crystal	symmetry	system	theory	result	experiment
ordered Cd0.5Zn0.5Te	#160	-	r²SCAN + SOC	undoped Seebeck coefficient with scattering by density of states (600 K) -844 μV/K; undoped Seebeck coefficient with scattering by density of states (900 K) -570 μV/K	-
potassium sodium plutonium oxide (K4NaPu3O12)	#229	-	r²SCAN	magnetisation 0.11 T	-
Tl5At2F3	#12	-	r²SCAN+rVV10	electron density of states mass 1.4 m_e; effective density of conduction states at 300 K 4.2e+19 per cm³; distance to the next conduction band 0.28 eV; hole mass 0.50 m_e; hole density of states mass 0.61 m_e; effective density of valence states at 300 K 1.2e+19 per cm³	-
PtCd4	Im-3m	no spin	r²SCAN	formation energy -0.26 eV per atom	-
rhombohedral tungsten disulfide	-	Nb_{W}	r²SCAN+rVV10 with HSE06 band edges	transition level above valence band (0/-1) 0.09 eV; transition level below conduction band (0/-1) 1.51 eV	-
Y5Zn4Ga	P4/mmm	-	r²SCAN	unscreened plasma energy of free electrons 3.69 eV; least unscreened plasma energy over polarisations 3.04 eV; lowest plasmon 12.96 eV; sunlight absorbed by an opaque piece 46 %; daylight through a 10 nm film 24 %; width of hyperbolic range 0.00 eV	-
Nb-Pd compound Nb2Pd3	#71	[010] axis strained uniaxially by +3%	r²SCAN+SOC	density of states within about 0.2 eV of the Fermi level 0.703 states/eV per atom; energy relative to the unstrained cell 7.067 meV/atom; uniaxial stress, positive in tension 4.831 GPa	-
Sc-Co-Ga compound Sc3Co2Ga4	#12	-	r²SCAN	mean Bader basin volume (Sc) 11.7 Å³; mean Bader basin volume (Co) 16.7 Å³; mean Bader basin volume (Ga) 20.9 Å³	-
CaAu2GeS4	I222	-	r²SCAN+rVV10	energy above hull 59 meV/atom; cohesive energy 4.02 eV/atom; density 5.72 g/cm³; formation energy with spin-orbit coupling -0.732 eV/atom	-
Hf-Co-Bi compound Hf6CoBi2	#189	-	r²SCAN	rms displacement at 298 K (Hf, c) 0.086 Å; rms displacement at 298 K (Hf, perpendicular to c) 0.071 Å; rms displacement at 298 K (Co, c) 0.094 Å; rms displacement at 298 K (Co, perpendicular to c) 0.096 Å; rms displacement at 298 K (Bi, c) 0.067 Å; rms displacement at 298 K (Bi, perpendicular to c) 0.070 Å	-
Ti-Fe-Co compound Ti5FeCo4	#123	-	r²SCAN	resistivity times mean free path along worst axis 14.4 ×10⁻¹⁶ Ω m²; spin polarisation of current 57 %	-
Ta-Cu-Ag-Ga compound Ta4CuAgGa2	#6	-	PET-OMat-S (machine-learned potential)	volume 16.9 Å³ per atom	-
Ca-Y-Mg compound CaY2Mg6	#191	-	r²SCAN	volume 27.2 Å³ per atom	-
Cs2PtF6 (cesium hexafluoroplatinate(IV))	#164	-	HSE	electronic permittivity 2.40; refractive index 1.55; birefringence 0.035; reflectance below the gap 0.046; electronic polarisability 12.8 Å³ per formula unit	refractive index = 1.573 (single crystal, middle principal value)
Ta-Mn compound TaMn2	#139	-	SCAN	density of states within about 0.2 eV of the Fermi level 1.224 states/eV per atom; mean Fermi velocity 2.846 10⁵ m/s	-
C28H22N8O6	#2	-	HSE	calculated least direct gap 4.01 eV; calculated band gap with spin-orbit coupling 3.98 eV	-
La-Mg-Sn compound La4Mg7Sn6	#12	-	r²SCAN	net spin moment (with spin-orbit coupling) 0.48 μB per formula unit	-
Mg-Ni-Pt-In compound MgNiPtIn	#216	-	r²SCAN	mean Bader basin volume (Mg) 5.3 Å³; mean Bader basin volume (Ni) 15.8 Å³; mean Bader basin volume (Pt) 25.1 Å³; mean Bader basin volume (In) 16.2 Å³	-
Cr-Fe-Al compound Cr2Fe3Al3	#71	-	r²SCAN + SOC	magnetic anisotropy constant 1.21 MJ/m³; magnetic anisotropy energy 0.15 meV per magnetic atom	-
Sc-Ta-Fe compound ScTa3Fe8	#160	-	r²SCAN	mean Bader charge (Sc) 1.50 e; mean Bader charge (Ta) 0.77 e; mean Bader charge (Fe) -0.48 e	-
rhombohedral boron monosulfide	-	electron carriers	HSE06 + SOC	Seebeck coefficient at 900 K (doping 1e+18 per cm³) -764 μV/K; Seebeck coefficient at 900 K (doping 1e+19 per cm³) -566 μV/K; Seebeck coefficient at 900 K (doping 1e+20 per cm³) -368 μV/K; Seebeck coefficient at 900 K (doping 1e+21 per cm³) -175 μV/K	-
Ti-Pd compound Ti2Pd3	#12	-	GGA-PBEsol	electron-phonon coupling constant λ 0.461; electrons' mean free path at 300 K 2.898 nm	-
stannite CdCu2SiTe4	-	(101) surface plane, top layer a half-occupied layer of Cd, then Te, from the bulk band edges	r²SCAN+rVV10	surface ionization energy 4.79 eV	-
GaSiO3	#162	under +1.5% shear between [1-100] and [0001]	GW (G0W0@HSE06)	calculated band gap 6.85 eV	-